Calculated properties

trigonal BiCaKBr6 [#163] by r²SCAN+rVV10 shifted to the HSE06 gap => refractive index at long wavelengths 1.92, electronic permittivity 3.69, refractive index at 589 nm 1.99, birefringence at long wavelengths 0.021, birefringence at 589 nm 0.025, Abbe number 17
orthorhombic AgLi3Cl4 [#31] by r²SCAN shifted to the HSE06 gap => refractive index at long wavelengths 1.65, electronic permittivity 2.72, refractive index at 589 nm 1.67, birefringence at long wavelengths 0.006, birefringence at 589 nm 0.007, Abbe number 45
tetragonal trichromium tetroxide (Cr3O4) [#141] by r²SCAN+U shifted to the HSE06 gap => refractive index at long wavelengths 2.26, electronic permittivity 5.11, refractive index at 589 nm 2.38, birefringence at long wavelengths 0.002, birefringence at 589 nm 0.009, Abbe number 12
BaGeO3 [P212121] by r²SCAN shifted to the HSE06 gap => refractive index at long wavelengths 1.74, electronic permittivity 3.01, refractive index at 589 nm 1.76, birefringence at long wavelengths 0.028, birefringence at 589 nm 0.029, Abbe number 49 [measured: BaGeO3 (hexagonal): refractive index = 1.678 (at 589 nm, least principal value)]